Simulation summary

With r²SCAN+rVV10 shifted to the HSE06 gap, we obtain for SiSe2 in Cmc21 a refractive index extrapolated to infinite wavelength of 2.49, an optical permittivity ε_opt of 6.18, a n(589 nm) of 2.64, a long-wavelength Δn of 0.038, an optical birefringence at 589 nm of 0.039 and a photon energy at which the direct absorption coefficient reaches 1 μm⁻¹ of 2.56 eV.